| Formula | Symmetry | Case | measured | Method | Remark | Result |
|---|---|---|---|---|---|---|
| Tc | Fm-3m | - | Tc (hcp, P63/mmc): shear modulus 123 GPa (polycrystal, 298 K), Young's modulus 322 GPa | rVV10 | - | electronic DOS in a window of about ±0.2 eV centered on the Fermi energy 1.163 states/eV per atom; ⟨vF⟩ 6.501 10⁵ m/s; modulus of rigidity (Hill average) 131.3 GPa; Hill Young's modulus EH 341.4 GPa; C11 412.7 GPa; C12 221.7 GPa |
| antifluorite Mg2Sn | Fm-3m | +3% biaxial strain in the (001) plane | - | r2SCAN | - | electronic DOS in a window of about ±0.2 eV centered on the Fermi energy 0.048 states/eV per atom; strain energy per atom 13.22 meV/atom; half-trace of the in-plane stress tensor (compression negative) 2.595 GPa |
| trigonal Ti2MoS2Se4 | P3m1 | - | - | PBE | - | electronic DOS in a window of about ±0.2 eV centered on the Fermi energy 0.308 states/eV per atom |
| tetragonal Ru2GeSi | P4/mmm | - | - | PBEsol | doubtful | electronic DOS in a window of about ±0.2 eV centered on the Fermi energy 0.143 states/eV per atom |
| TaN | P-62m | +3% shear strain between [11-20] and [1-100] | - | PBEsol | - | electronic DOS in a window of about ±0.2 eV centered on the Fermi energy 0.098 states/eV per atom; polarization-averaged intraband plasma energy 3.245 eV; direction-averaged ρλ 34.69 10⁻¹⁶ Ω m²; strain energy per atom 5.278 meV/atom; σ_shear 5.016 GPa |
| D022 TiAl3 | - | - | - | AM05 | - | electronic DOS in a window of about ±0.2 eV centered on the Fermi energy 0.430 states/eV per atom; ⟨vF⟩ 4.635 10⁵ m/s; polarization-averaged intraband plasma energy 4.239 eV; intraband plasma frequency ωp (E ∥ ab) 4.364 eV; unscreened plasma frequency along c 3.976 eV; direction-averaged ρλ 14.45 10⁻¹⁶ Ω m² |
| L21 ScCu2Ga | - | - | - | PBEsol | - | electronic DOS in a window of about ±0.2 eV centered on the Fermi energy 0.343 states/eV per atom; ⟨vF⟩ 5.997 10⁵ m/s; modulus of rigidity (Hill average) 43.30 GPa; Hill Young's modulus EH 115.9 GPa; C11 151.2 GPa; C12 103.9 GPa |
| tetragonal NbRuNiSi2 | I-4m2 | - | - | PBEsol | - | electronic DOS in a window of about ±0.2 eV centered on the Fermi energy 0.550 states/eV per atom; modulus of rigidity (Hill average) 86.65 GPa; Hill Young's modulus EH 229.4 GPa; C11 302.0 GPa; C12 178.3 GPa; C13 157.6 GPa |
| cubic RhAl3 | Pm-3m | - | - | PBEsol | - | electronic DOS in a window of about ±0.2 eV centered on the Fermi energy 0.314 states/eV per atom; modulus of rigidity (Hill average) 52.44 GPa; Hill Young's modulus EH 140.6 GPa; C11 216.6 GPa; C12 112.7 GPa; C44 52.76 GPa |
| tetragonal InGaAsSb | P4mm | - | - | r2SCAN | - | electronic DOS in a window of about ±0.2 eV centered on the Fermi energy 0.337 states/eV per atom; ⟨vF⟩ 8.551 10⁵ m/s |
| A15 V3Si | Pm-3n | - | - | LDA | - | electronic DOS in a window of about ±0.2 eV centered on the Fermi energy 1.488 states/eV per atom |
| cubic K | Im-3m | +1% axial strain in the [110] direction | - | PBE | - | electronic DOS in a window of about ±0.2 eV centered on the Fermi energy 0.731 states/eV per atom; ⟨vF⟩ 8.375 10⁵ m/s |
| D022 NbAl3 | I4/mmm | - | - | PBEsol | - | electronic DOS in a window of about ±0.2 eV centered on the Fermi energy 0.163 states/eV per atom; ⟨vF⟩ 2.885 10⁵ m/s; modulus of rigidity (Hill average) 110.7 GPa; Hill Young's modulus EH 260.4 GPa; C11 258.2 GPa; C12 101.2 GPa |
| TiWGe4 | P4/mmm | - | - | r2SCAN | - | electronic DOS in a window of about ±0.2 eV centered on the Fermi energy 0.332 states/eV per atom; polarization-averaged intraband plasma energy 4.630 eV; intraband plasma frequency ωp (E ∥ ab) 5.022 eV; unscreened plasma frequency along c 3.725 eV; direction-averaged ρλ 14.86 10⁻¹⁶ Ω m²; ρλ figure of merit for basal-plane transport 12.91 10⁻¹⁶ Ω m² |
| tetragonal Ge3C | P-4m2 | - | - | GFN1-xTB (tight binding) | - | electronic DOS in a window of about ±0.2 eV centered on the Fermi energy 0.065 states/eV per atom; modulus of rigidity (Hill average) 46.73 GPa; Hill Young's modulus EH 120.5 GPa; C11 163.8 GPa; C12 56.78 GPa; C13 66.74 GPa |
| CaF2-type NiSi2 | - | external pressure of 10 GPa | - | PBE | - | electronic DOS in a window of about ±0.2 eV centered on the Fermi energy 0.291 states/eV per atom; ⟨vF⟩ 6.421 10⁵ m/s |